Q: What does r2SCAN give for Ag5Al3 (C2/m)?
A: The first-neighbor distance r(Ag–Al) is 2.75 Å.

Q: What does r2SCAN give for h-MgO (P63/mmc) (under an applied pressure of 8 GPa)?
A: The lowest Γ-point phonon frequency excluding acoustic modes (imaginary reported as negative) is 301.0 cm⁻¹, the orientation-averaged phonon thermal conductivity at 300 K is 107.9 W/(m K), the phonon thermal conductivity κph in the plane normal to c at 300 K is 76.39 W/(m K), the lattice contribution to the c-axis thermal conductivity at 300 K is 171.0 W/(m K) and the orientation-averaged phonon thermal conductivity at 300 K for isotopically pure material is 118.6 W/(m K).
Experimentally, MgO (Fm-3m) at ambient pressure has a thermal conductivity of 36 W/(m K) (filler material). Experimentally, MgO (cubic, Fm-3m) at ambient pressure has a thermal conductivity of 36 W/(m K) and a thermal conductivity of 37.7 W/(m K) (311 K).

Q: What does HSE06 give for Sn2Pr2O5S2 (I4/mmm)?
A: The magnetization M is 0.36 μB/atom.

Q: What does r2SCAN+U+rVV10 give for InCoTlCl6 (C2)?
A: The electron effective mass along the b axis is 11 m_e and the electron effective mass at 17° from the normal to the bc plane is 28 m_e.

Q: What does optB88-vdW give for HfCs2Cl4Br2 (C2/m) (remark: doubtful)?
A: The conduction-band effective mass is 2.10 m_e.

Task: estimate the r2SCAN+rVV10 result for InMn2CuSe4 (I-42m).
Answer: first-neighbor distance r(Cu–Se) 2.41 Å, first-neighbor distance r(Mn–Se) 2.51 Å and first-neighbor distance r(In–Se) 2.60 Å

Task: estimate the r2SCAN result for CaLaON (Pbcm).
Answer: La 5d PDOS per atom integrated over occupied states 1.6, VBM-referenced center of mass of the occupied La 5d partial DOS -2.14 eV, La 4f PDOS per atom integrated over occupied states 0.2, VBM-referenced center of mass of the occupied La 4f partial DOS -1.57 eV, O 2p PDOS per atom integrated over occupied states 5.2 and VBM-referenced center of mass of the occupied O 2p partial DOS -3.30 eV

Q: What does r2SCAN+rVV10 give for CaZnF4(112) [I41/a] covered by SrSn2As2(0001) [R-3m]?
A: The shortest interfacial contact distance is 2.72 Å and the interface dipole potential is -0.356 eV.

Q: What does EAM (force field) give for PtAg2Cu3 (P-6m2)?
A: The lowest Γ-point phonon frequency excluding acoustic modes (imaginary reported as negative) is 31.87 cm⁻¹.

Q: What does r2SCAN + SOC give for Ni2NbZrGe4 (P4mm)?
A: The spin magnetisation is 0.13 T.

Task: estimate the r2SCAN+U+rVV10 result for Co2ClF3 (P-1).
Answer: largest atomic magnetic moment 2.65 Bohr magnetons, saturation magnetisation μ_0M_s 0.21 T and ferromagnetic stabilization energy relative to the lowest competing magnetic order -7 meV per magnetic atom

Q: What does Stillinger-Weber (force field) give for Cd3Hg3SeTe5 (Pmm2)?
A: The lowest Γ-point phonon frequency excluding acoustic modes (imaginary reported as negative) is 28.78 cm⁻¹.

Task: estimate the r2SCAN result for Na4SnS4 (P-421c) (at 300 K).
Answer: 50% quantile of the κL-weighted phonon frequency distribution 34 cm⁻¹ and 90% quantile of the κL-weighted phonon frequency distribution 149 cm⁻¹

Task: estimate the r2SCAN result for SnCd2GeP4 (I-4).
Answer: maximum Pockels coefficient r_max 4.69 pm/V, max. electro-optic FOM (n³r) 167 pm/V and maximum electro-optic figure of merit n³r/ε (ε along the field) 12.3 pm/V

Q: What does r2SCAN+rVV10 give for SrLaAsO (Pmc21)?
A: The volume is 27.3 A^3/atom.

Q: What does r2SCAN give for ordered Mg1.5Zn4.5Ga (Immm)?
A: The spectral reflectance R(λ) at 450 nm is 80 %, the spectral reflectance R(λ) at 550 nm is 80 %, the spectral reflectance R(λ) at 633 nm is 77 % and the spectral reflectance R(λ) at 650 nm is 77 %.

Q: What does r2SCAN+rVV10 give for Cs6CaS4 (P63mc) (at 300 K)?
A: The lattice contribution to the thermal conductivity parallel to a is 0.48 W/(m K), the κph ∥ b is 0.48 W/(m K) and the lattice thermal conductivity κl in the c direction is 0.45 W/(m K).

Q: What does r2SCAN give for Cd2P3Cl (C2/c)?
A: The main component Vzz of the EFG tensor at Cd is -15.7 ×10²¹ V/m², the (Vxx − Vyy)/Vzz at the Cd site is 0.83, the main component Vzz of the EFG tensor at Cl is -6.56 ×10²¹ V/m², the (Vxx − Vyy)/Vzz at the Cl site is 0.02, the absolute value of the nuclear quadrupole coupling constant of chlorine is 13.0 MHz and the frequency of the uppermost Cl NQR line is 6.48 MHz.

Q: What does r2SCAN give for a SnSrO3(011) slab (Imma) (outermost layer O, subsurface Sn, from the bulk band edges)?
A: The surface EA is 5.25 eV.

Q: What does HSE06 give for VNa2RbS4 (I-42m)?
A: The calculated band gap is 2.41 eV.

Q: What does r2SCAN+rVV10 give for ZnLiKGeP4 (I-4)?
A: The calculated Eg (direct) is 2.21 eV.

Task: estimate the r2SCAN result for ordered Ga0.5Al0.5O (R-3m).
Answer: elastic constant C11 359 GPa, elastic constant C12 83.3 GPa, elastic constant C13 51.7 GPa, elastic constant C33 514 GPa, elastic constant C44 102 GPa and elastic constant C14 3.5 GPa

Q: What does r2SCAN give for a Li2Cs2GeO4(101) slab (P-1) (outermost layer Li, subsurface 2 Cs, from the bulk band edges)?
A: The surface EA is -0.67 eV.

Task: estimate the r2SCAN result for V2AlC on Si(110).
Answer: specific interfacial energy 0.40 J m-2

Q: What does r2SCAN give for a BaSbO2Cl(010) slab (Cmcm) (outermost layer half a layer of Cl, subsurface Ba)?
A: The directionally averaged tensile surface stress is -0.1 N/m.

Q: What does r2SCAN give for Pd3EuB (Pm-3m)?
A: The real part ε1 of the complex permittivity for 633 nm light is 7.4 and the imaginary part of the dielectric constant at a wavelength of 633 nm is 17.

Task: estimate the r2SCAN result for hexagonal ReB2 (P63/mmc).
Answer: orbital-resolved DOS at EF for Re 5d (eV⁻¹ per Re atom) 0.46 and orbital-resolved DOS at EF for B 2p (eV⁻¹ per B atom) 0.058

Task: estimate the r2SCAN result for Sn2CuTi (P4/nmm).
Answer: bare Drude plasma energy 3.78 eV, minimum unscreened plasma energy over polarizations 3.10 eV, energy of the lowest plasmon mode 15.00 eV, solar absorptance at zero transmittance 42 %, luminous transmittance T_lum for a 10 nm thin film 17 % and spectral extent of optical hyperbolicity 0.00 eV

Task: estimate the r2SCAN result for FePdSrF6 (P-31c).
Answer: magnetization M 0.41 μB/atom

Q: What does GW (G0W0 from r2SCAN) give for I-WCu2S4?
A: The QP weight at the VBM is 0.72 and the Z(CBM) is 0.75.

Q: What does r2SCAN+rVV10 and HSE06 give for VSe4 (C2/c)?
A: The maximum polar LO phonon wavenumber is 345 cm⁻¹.

Q: What does PET-OMat-S (machine-learned potential) give for BiCoTi3 (P21/m)?
A: The B0 is 89 GPa.